According to r2SCAN+rVV10, amorphous Sb43S57 (remark: a learned potential made the glass; this method failed its lab check; its conductivities tend to be low) has a κ_AF(600 K) of 0.212 W/m-K.